Simulation summary

1. PbBi2S4 (R-3m): rev-vdW-DF2 ΔH$_f$ -0.56 eV atom⁻¹